At the r2SCAN level, PtMg2SrSi (space group I4mm) shows a unit-cell volume of 221.6 Å³, a number of formula units Z of 2 and a volume per atom of 22.16 Å³.

According to LDA, fcc Ir (space group Fm-3m) has a unit-cell volume of 55.05 Å³, a number of atoms in the cell of 4 and a volume per atom of 13.76 Å³.

At the PBE level, Au10LaBa (space group Pmmm) shows a unit-cell volume of 266.7 Å³ and a number of atoms in the cell of 12.

At the HSE06 level, wurtzite BAs (space group P63mc) shows a unit-cell volume of 54.26 Å³ and a number of formula units Z of 2.

At the HSE06 level, KRbCs4Sb2 (space group P-62m) shows a unit-cell volume of 1263 Å³ and a number of formula units Z of 3.

At the PBEsol level, GeSnO3 (space group Pm-3m) shows a unit-cell volume of 65.95 Å³ and a number of formula units Z of 1.

At the r2SCAN level, NiMo2WB3 (space group Cmcm) shows a unit-cell volume of 287.0 Å³ and a number of atoms in the cell of 28.

At the PBE level, Al2InPAs2 (space group Imm2) shows a unit-cell volume of 292.5 Å³, a number of formula units Z of 2 and a volume per atom of 24.37 Å³.

According to PBEsol, SnMg2PBr3 (space group P4/mmm) has a unit-cell volume of 175.4 Å³ and a number of formula units Z of 1.

According to r2SCAN, AuNi3Fe2 (space group P4/mmm) (remark: doubtful: it relaxed to a cell whose proportions differ from the given one's by over 8%) has a unit-cell volume of 74.02 Å³ and a number of atoms in the cell of 6.

According to r2SCAN+rVV10, RbLiAlF5 (space group C2/c) has a unit-cell volume (32 atoms) of 411.8 Å³ and a volume per atom of 12.87 Å³.

According to LDA, Mo3TaTi2 (space group P2/m) has a unit-cell volume (6 atoms) of 92.06 Å³ and a volume per atom of 15.34 Å³.

At the r2SCAN level, Be3Cd2S2Te3 (space group R3m) shows a unit-cell volume (hexagonal axes) of 714.4 Å³ and a number of atoms in the cell of 30.

At the r2SCAN+rVV10 level, Mg2PoTe (space group Pbam) shows a unit-cell volume of 559.0 Å³ and a number of atoms in the cell of 16.

According to SOGGA, Ti3HfN4 (space group Pm-3m) has a unit-cell volume of 78.82 Å³, a number of formula units Z of 1 and a volume per atom of 9.852 Å³.

According to r2SCAN+U, Fe4NiMgO8 (space group C2/m) has a unit-cell volume (28 atoms) of 292.9 Å³.

According to PBE, Ba3Re2O9 (space group R-3m) has a unit-cell volume (hexagonal axes) of 600.2 Å³ and a number of atoms in the cell of 42.

According to r2SCAN, Pt14PdRh (space group Amm2) has a unit-cell volume (Z = 2) of 488.3 Å³.

According to r2SCAN, ZrBi2CaS6 (space group C2) has a unit-cell volume of 532.0 Å³, a number of atoms in the cell of 20 and a volume per atom of 26.60 Å³.

At the HSE06 level, CuHg7 (space group Fmmm) shows a unit-cell volume (32 atoms) of 739.7 Å³.

According to PBEsol, Mo5WN6 (space group C2/m) has a unit-cell volume (Z = 2) of 235.8 Å³.

At the r2SCAN level, CsRbCa2P2 (space group P4mm) shows a unit-cell volume of 204.4 Å³, a number of formula units Z of 1 and a volume per atom of 34.07 Å³.

According to MACE-MPA-0 (machine-learned potential), Nb4Ta (space group I4/m) has a unit-cell volume of 182.9 Å³, a number of formula units Z of 2 and a volume per atom of 18.29 Å³.

According to r2SCAN+rVV10, Zr2HS3Br3 (space group Cm) has a unit-cell volume of 451.8 Å³ and a number of formula units Z of 2.